DFT results

Crystal  Space group  Theory  ω_p [eV]  RMS Fermi velocity [×10⁵ m/s]  ρ_0λ product [×10⁻¹⁶ Ω m²]  Lowest plasma frequency ω_p [eV]  Maximum plasma frequency [eV]  Product of bulk resistivity and mean free path (ρ_0λ) along the optimal axis [×10⁻¹⁶ Ω m²]
Mg4Sn2Bi  P2_1/m  r2SCAN  4.41  6.71  18.2  3.36  4.88  15.2
Sc2Ni2Sn  Cmmm  r2SCAN  4.74  5.13  11.9  3.13  5.59  9.54
GdNiCuSi2  I-4m2  r2SCAN  4.89  6.39  13.6  4.70  5.26  12.2
Ti3NbS8  R-3m  r²SCAN+rVV10  2.62  3.65  27.7  1.33  3.07  20.7
Nb2Fe3Zn  R-3m  r2SCAN  2.77  2.27  16.0  2.02  3.08  13.6
Sr2Pd3Sb2  P21/c  r²SCAN+rVV10  1.28  3.45  113  0.97  1.48  97.9
Y2CoRu3  R-3m  r2SCAN  3.78  3.76  14.6  2.48  4.28  11.8
Mg14AgIn  P4/mmm  r2SCAN  6.61  9.83  11.6  6.50  6.82  11.0
GaSnO2  R-3m  r2SCAN  6.62  14.7  16.9  1.69  8.01  11.6
Sr2Pd3PtGe4  P-4m2  r2SCAN  4.95  6.49  13.3  2.85  5.72  9.74
Sr3Pd2Sn7  Cmmm  r2SCAN  4.42  6.76  17.8  2.83  5.10  13.7
PrYbSe3  Cmcm  r²SCAN+rVV10  0.62  1.37  252  0.46  0.77  193